Within r²SCAN+U, silver nickel manganese oxide (Ag₂NiMnO₄) (P2/m) is found to have a volume of the unit cell of 94.24 Å³ and a number of formula units Z of 1.
Within vdW-DF3-opt2, cotunnite-type BaH₂ is found to have a unit cell volume (Z = 4) of 215.5 Å³ and a volume per atom of 17.96 Å³.
the Nb-Mo compound NbMo (Fd3̄m) was studied in r²SCAN+rVV10, where its conventional cell volume (Z = 8) equals 264.2 Å³ and its volume per atom equals 16.51 Å³.
Within Stillinger-Weber (force field), Cd₂HgZn₃Se₃Te₃ (P31m) is found to have a volume of the conventional unit cell of 333.5 Å³ and a number of atoms in the cell of 12.
Within HSEsol, the Mg-Zr-Ru-Rh compound MgZrRuRh (F4̄3m) is found to have a unit cell volume of 248.8 Å³ and a number of formula units Z of 4.
Within r2SCAN, the Au-Zn compound Au₇Zn (Fm3̄m) is found to have a cell volume V of 549.1 Å³ and a number of atoms in the cell of 32.
Within r2SCAN, barium gallium germanide (BaGaGe) (P6̄m2) is found to have a volume of the unit cell of 83.10 Å³, a number of formula units Z of 1 and a volume per atom of 27.70 Å³.
C₁₃H₁₂Cl₂N₄OPb (P1̄) was studied in r²SCAN+rVV10, where its cell volume V equals 713.5 Å³ and its number of atoms in the cell equals 66.
Within SevenNet-0 (machine-learned potential), CaReF6 (R-3m) is found to have a volume of the unit cell (hexagonal axes) of 319.7 Å³ and a number of formula units Z of 3.
Within SCAN+rVV10, W2Re2S5Te3 (P3m1) is found to have a volume of the unit cell of 238.5 Å³ and a number of atoms in the cell of 12.
Within MACE-MPA-0 (machine-learned potential), the Be-Cu compound Be₅Cu (F4̄3m) is found to have a conventional cell volume of 199.7 Å³ and a number of atoms in the cell of 24.
Mg₄TeS₃ (Amm2) was studied in HSE06, where its conventional cell volume equals 416.8 Å³ and its number of formula units Z equals 2.
Cs2MgCl4 (I4/mmm) was studied in LDA, where its cell volume V (Z = 2) equals 402.8 Å³.
Within r2SCAN, lithium cerium iron hydride (Li₂CeFeH₈) (P2/m) is found to have a volume of the unit cell (12 atoms) of 103.7 Å³.
Within LDA, TlSe-type TlInTe₂ is found to have a unit cell volume of 493.0 Å³ and a number of atoms in the cell of 16.
Within r²SCAN+rVV10, 3R-TaS2 (R3m) is found to have a unit cell volume (hexagonal axes) of 176.8 Å³ and a number of atoms in the cell of 9.
Within r2SCAN, the Cu-Au-Al compound Cu₄Au₅Al (P4/m) is found to have a volume of the unit cell of 147.6 Å³ and a number of formula units Z of 1.
the Ti-In-Al compound Ti₃InAl₂ (P4/mmm) was studied in LDA, where its unit-cell volume equals 96.69 Å³ and its number of atoms in the cell equals 6.
cubic K₂SnCl₆ was studied in r²SCAN+rVV10, where its cell volume V (36 atoms) equals 965.2 Å³ and its volume per atom equals 26.81 Å³.
tantalum niobium phosphide (TaNbP₂) (Imm2) was studied in WC, where its conventional cell volume equals 124.8 Å³, its number of atoms in the cell equals 8 and its volume per atom equals 15.61 Å³.
Within r²SCAN+rVV10, ZrF4·3H2O (P-1) is found to have a unit cell volume (Z = 2) of 249.5 Å³.
Within PBEsol, the Ti-Al compound TiAl₃ (Fmmm) is found to have a unit cell volume (16 atoms) of 249.2 Å³ and a volume per atom of 15.57 Å³.
Within PBEsol, strontium palladium phosphide (Sr₂Pd₄P₃) (I4̄m2) is found to have a volume of the conventional unit cell (Z = 2) of 332.7 Å³.
Cs₄BiAsSb₄ (Fmm2) was studied in HSE06, where its cell volume V equals 1986 Å³ and its number of atoms in the cell equals 40.